Calculated properties

trigonal CsK2HoP2O8 (space group P-3m1), holes in the valence band | HSE06 (remark: The holes are so heavy that they may hop rather than move in bands, which the calculation assumes) | thermoelectric power at 600 K and a carrier density of 1e+18 cm⁻³: 842 uV/K | thermoelectric power at 600 K and a carrier density of 1e+19 cm⁻³: 644 uV/K | thermoelectric power at 600 K and a carrier density of 1e+20 cm⁻³: 445 uV/K | thermoelectric power at 600 K and a carrier density of 1e+21 cm⁻³: 246 uV/K